First-principles data

Q: What does DFT-r2SCAN give for AlRhPr (space group Pnma)?
A: The conventional cell volume is 246.8 Å³, the number of atoms in the cell is 12 and the volume per atom is 20.57 Å³.

Q: What does DFT-r2SCAN give for GaNiSc₂Ge₅ (space group Amm2)?
A: The conventional cell volume is 316.1 Å³ and the number of atoms in the cell is 18.

Task: estimate the PET-MAD-S 1.6 (machine-learned potential) result for Zn₂Sc₃Ge (space group P3̄m1).
Answer: conventional cell volume (6 atoms) 111.1 Å³ and volume per atom 18.52 Å³

Q: What does DFT-r2SCAN give for Re3Be2Si4 (space group Fddd)?
A: The conventional cell volume is 872.6 Å³ and the number of atoms in the cell is 72.

Q: What does DFT-PBE give for MnPr₃Si₂ (space group Pnma)?
A: The conventional cell volume (24 atoms) is 607.0 Å³.

Task: estimate the r2SCAN+rVV10 result for RhCsGe (space group P4/nmm).
Answer: conventional cell volume 161.4 Å³ and number of atoms in the cell 6

Task: estimate the DFT-r2SCAN result for Au₄Cu₅Pd (space group P4/mmm).
Answer: conventional cell volume (10 atoms) 142.5 Å³

Task: estimate the DFT-r2SCAN result for Pb₃Ga₂Hf₆C₃ (space group R3̄m).
Answer: conventional cell volume (hexagonal axes) 799.3 Å³ and number of atoms in the cell 42

Q: What does DFT-PBEsol give for MnGaSi (space group I4/mmm)?
A: The conventional cell volume is 157.9 Å³ and the number of formula units Z is 4.

Task: estimate the DFT-PBE result for TiCs₂P₂ (space group Ibam).
Answer: conventional cell volume 720.6 Å³ and number of atoms in the cell 20

Task: estimate the DFT-HSE06 result for WMoO6 (space group Amm2).
Answer: conventional cell volume 224.5 Å³ and number of formula units Z 2

Task: estimate the BEEF-vdW result for CuGaI4 (space group C2).
Answer: conventional cell volume 494.8 Å³, number of atoms in the cell 12 and volume per atom 41.24 Å³

Q: What does DFT-HSE06 give for Li2MnGeSe4 (space group I-42m)?
A: The conventional cell volume (16 atoms) is 383.3 Å³.

Q: What does DFT-PBEsol give for CoNiSiS4 (space group Cm)?
A: The conventional cell volume (Z = 2) is 216.5 Å³.

Q: What does DFT-r2SCAN give for NiLa₂Ge₃ (space group Fmmm)?
A: The conventional cell volume is 1071 Å³, the number of formula units Z is 8 and the volume per atom is 22.31 Å³.

Task: estimate the DFT-HSE06 result for MnK₂S₂ (space group Ibam).
Answer: conventional cell volume (Z = 4) 546.2 Å³